r2SCAN+rVV10 predicts that Ba$_3$SeF$_3$ (R$\bar{3}$) has a m$_e$* (DOS) of 2.5 mₑ, an effective DOS N$_c$ (T = 300 K) of 1e+20 cm⁻³, an energy separation to the next conduction band of 0.16 eV, a m$_h$ of 3.7 mₑ, an effective hole mass for density of states calculations of 9.8 mₑ and a 300 K effective density of valence-band states N$_V$ of 7.7e+20 cm⁻³. DFT (r2SCAN) gives UMg2Li3S6 (C2/m) a m$_e$* (DOS) of 9.2 mₑ, an effective DOS N$_c$ (T = 300 K) of 7e+20 cm⁻³, a CB1–CB2 separation within the CBM spin channel of 0.00 eV, an effective hole mass for density of states calculations of 29 mₑ, a 300 K effective density of valence-band states N$_V$ of 3.9e+21 cm⁻³ and a VB1–VB2 splitting in the spin channel of the VBM of 0.54 eV. DFT (r2SCAN) predicts that RbTl2CdF5 (Immm) has a m$_e$* (DOS) of 0.91 mₑ, an effective DOS N$_c$ (T = 300 K) of 2.2e+19 cm⁻³, an energy separation to the next conduction band of 0.13 eV, a m$_h$ of 1.5 mₑ, an effective hole mass for density of states calculations of 3.0 mₑ and a 300 K effective density of valence-band states N$_V$ of 1.3e+20 cm⁻³. DFT (r2SCAN) predicts that two-layer pseudowollastonite (CaSiO3) (C2/c) has a m$_e$* (DOS) of 0.48 mₑ, an effective DOS N$_c$ (T = 300 K) of 8.5e+18 cm⁻³, an energy separation to the next conduction band of 1.36 eV, a m$_h$ of 4.4 mₑ, an effective hole mass for density of states calculations of 6.4 mₑ and a 300 K effective density of valence-band states N$_V$ of 4.1e+20 cm⁻³. r2SCAN+U gives Fe$_2$O(SO$_4$)$_2$ (C2/m) a m$_e$* (DOS) of 21 mₑ, an effective DOS N$_c$ (T = 300 K) of 2.3e+21 cm⁻³, a CB1–CB2 separation within the CBM spin channel of 0.00 eV, a m$_h$ of 9.7 mₑ, an effective hole mass for density of states calculations of 11 mₑ and a 300 K effective density of valence-band states N$_V$ of 9.7e+20 cm⁻³. r2SCAN+rVV10 predicts that Cs3RbAg2As2 (Pm) has a m$_e$* (DOS) of 0.51 mₑ, an effective DOS N$_c$ (T = 300 K) of 9e+18 cm⁻³, an energy separation to the next conduction band of 0.33 eV, a m$_h$ of 2.1 mₑ, an effective hole mass for density of states calculations of 2.0 mₑ and a 300 K effective density of valence-band states N$_V$ of 6.9e+19 cm⁻³. r2SCAN+U+rVV10 gives NaLiFe$_2$Cl$_8$ (I$\bar{4}$m2) a m$_e$* (DOS) of 18 mₑ, an effective DOS N$_c$ (T = 300 K) of 1.9e+21 cm⁻³, a CB1–CB2 separation within the CBM spin channel of 0.00 eV, a spin splitting between the conduction band edges of 0.09 eV, a m$_h$ of 5.4 mₑ and an effective hole mass for density of states calculations of 11 mₑ. r2SCAN+U predicts that Cr2TcAsO6 (P1) has a m$_e$* (DOS) of 2.0 mₑ, an effective DOS N$_c$ (T = 300 K) of 7.3e+19 cm⁻³, a CB1–CB2 separation within the CBM spin channel of 0.43 eV, a spin splitting between the conduction band edges of 1.14 eV, a m$_h$ of 5.6 mₑ and an effective hole mass for density of states calculations of 6.0 mₑ. DFT (r2SCAN) predicts that KCr$_3$S$_3$ (P6$_3$/m) has a m$_e$* (DOS) of 4.1 mₑ, an effective DOS N$_c$ (T = 300 K) of 2.1e+20 cm⁻³, a CB1–CB2 separation within the CBM spin channel of 0.00 eV, a m$_h$ of 7.6 mₑ, an effective hole mass for density of states calculations of 13 mₑ and a 300 K effective density of valence-band states N$_V$ of 1.1e+21 cm⁻³. DFT (r2SCAN) predicts that LiInW$_2$O$_8$ (C2/c) has a m$_e$* (DOS) of 4.1 mₑ, an effective DOS N$_c$ (T = 300 K) of 2.1e+20 cm⁻³, an energy separation to the next conduction band of 0.36 eV, a m$_h$ of 2.9 mₑ, an effective hole mass for density of states calculations of 4.9 mₑ and a 300 K effective density of valence-band states N$_V$ of 2.7e+20 cm⁻³. DFT (r2SCAN) gives Sr$_2$ScAsO$_6$ (Fm$\bar{3}$m) a m$_e$* (DOS) of 1.2 mₑ, an effective DOS N$_c$ (T = 300 K) of 3.1e+19 cm⁻³, an energy separation to the next conduction band of 1.11 eV, a m$_h$ of 1.9 mₑ, an effective hole mass for density of states calculations of 5.4 mₑ and a 300 K effective density of valence-band states N$_V$ of 3.2e+20 cm⁻³. DFT (r2SCAN) predicts that CsSb(AsO$_4$)$_2$ (P$\bar{3}$) has a m$_e$* (DOS) of 0.68 mₑ, an effective DOS N$_c$ (T = 300 K) of 1.4e+19 cm⁻³, an energy separation to the next conduction band of 2.11 eV, a m$_h$ of 4.9 mₑ, an effective hole mass for density of states calculations of 10 mₑ and a 300 K effective density of valence-band states N$_V$ of 7.9e+20 cm⁻³. r2SCAN+rVV10 predicts that C$_{14}$H$_{12}$N$_2$O$_4$ (P$\bar{1}$) has a m$_e$* (DOS) of 6.6 mₑ, an effective DOS N$_c$ (T = 300 K) of 4.2e+20 cm⁻³, an energy separation to the next conduction band of 0.17 eV, a m$_h$ of 6.6 mₑ, an effective hole mass for density of states calculations of 5.7 mₑ and a 300 K effective density of valence-band states N$_V$ of 3.4e+20 cm⁻³. DFT (r2SCAN) gives Li2MnTi2S6 (C2/m) a m$_e$* (DOS) of 1.5 mₑ, an effective DOS N$_c$ (T = 300 K) of 4.4e+19 cm⁻³, a CB1–CB2 separation within the CBM spin channel of 0.11 eV, a spin splitting between the conduction band edges of 0.14 eV, a m$_h$ of 0.66 mₑ and an effective hole mass for density of states calculations of 2.3 mₑ. DFT (r2SCAN) predicts that Mg$_3$Hf$_2$ZrN$_6$ (C2/m) has a m$_e$* (DOS) of 0.99 mₑ, an effective DOS N$_c$ (T = 300 K) of 2.5e+19 cm⁻³, an energy separation to the next conduction band of 1.44 eV, a m$_h$ of 0.85 mₑ, an effective hole mass for density of states calculations of 1.9 mₑ and a 300 K effective density of valence-band states N$_V$ of 6.5e+19 cm⁻³. r2SCAN+U gives VOF (P2$_1$/c) a m$_e$* (DOS) of 16 mₑ, an effective DOS N$_c$ (T = 300 K) of 1.6e+21 cm⁻³, a CB1–CB2 separation within the CBM spin channel of 0.06 eV, a m$_h$ of 13 mₑ, an effective hole mass for density of states calculations of 20 mₑ and a 300 K effective density of valence-band states N$_V$ of 2.2e+21 cm⁻³.